{"formula": "copper indium aluminum sulfide Cu2InAlS4", "sg": "I-4", "xc": "r2SCAN", "energy above hull (E_hull) [meV per atom]": 5, "atomisation energy per atom [eV per atom]": 4.00, "mass per unit volume [g cm⁻³]": 4.18}
{"formula": "Ba6Sb2PN", "sg": "P2_1/c", "xc": "r2SCAN+rVV10", "energy above hull (E_hull) [meV per atom]": 64, "atomisation energy per atom [eV per atom]": 3.87, "mass per unit volume [g cm⁻³]": 4.92, "E_form (SOC) [eV per atom]": -1.143}
{"formula": "C16H20ClNO2", "sg": "P-1", "xc": "r2SCAN+rVV10", "energy above hull (E_hull) [meV per atom]": 171, "atomisation energy per atom [eV per atom]": 4.74, "mass per unit volume [g cm⁻³]": 1.43}
{"formula": "lithium indium molybdate", "sg": "P2_1/c", "xc": "r2SCAN", "energy above hull (E_hull) [meV per atom]": 11, "atomisation energy per atom [eV per atom]": 5.28, "mass per unit volume [g cm⁻³]": 4.11, "lab value": "LiInMo2O8 (phase not stated): density 4.21 g/cm³ (single crystal)"}
{"formula": "cesium magnesium cadmium arsenide Cs2MgCdAs2", "sg": "P-4m2", "xc": "r2SCAN+rVV10", "energy above hull (E_hull) [meV per atom]": 0.0, "atomisation energy per atom [eV per atom]": 2.52, "mass per unit volume [g cm⁻³]": 5.02}
{"formula": "lanthanum molybdenum oxide LaMoO4", "sg": "P4/nbm", "xc": "r2SCAN+U", "energy above hull (E_hull) [meV per atom]": 38, "mass per unit volume [g cm⁻³]": 5.91}
{"formula": "lithium thorium uranium selenide Li4ThU3Se8", "sg": "R-3m", "xc": "r2SCAN", "energy above hull (E_hull) [meV per atom]": 34, "atomisation energy per atom [eV per atom]": 4.66, "mass per unit volume [g cm⁻³]": 6.84, "E_form (SOC) [eV per atom]": -1.587}
{"formula": "Nd(OH)Se", "sg": "P2_1/m", "xc": "r2SCAN", "remark": "4f levels left out", "energy above hull (E_hull) [meV per atom]": 0.0, "mass per unit volume [g cm⁻³]": 5.35}
{"formula": "barium yttrium tantalum sulfide Ba2YTaS6", "sg": "R-3m", "xc": "r2SCAN+rVV10", "energy above hull (E_hull) [meV per atom]": 99, "atomisation energy per atom [eV per atom]": 5.53, "mass per unit volume [g cm⁻³]": 4.69, "E_form (SOC) [eV per atom]": -1.971}
{"formula": "CsGdSeS", "sg": "P-6m2", "xc": "r2SCAN+rVV10", "energy above hull (E_hull) [meV per atom]": 4, "atomisation energy per atom [eV per atom]": 4.78, "mass per unit volume [g cm⁻³]": 5.40}
{"formula": "SeS2", "sg": "C2", "xc": "r2SCAN+rVV10", "energy above hull (E_hull) [meV per atom]": 49, "atomisation energy per atom [eV per atom]": 2.90, "mass per unit volume [g cm⁻³]": 3.12}
{"formula": "silver mercury iodide AgHgI", "sg": "Pm", "xc": "r2SCAN+rVV10", "energy above hull (E_hull) [meV per atom]": 65, "atomisation energy per atom [eV per atom]": 1.92, "mass per unit volume [g cm⁻³]": 8.08, "E_form (SOC) [eV per atom]": -0.109}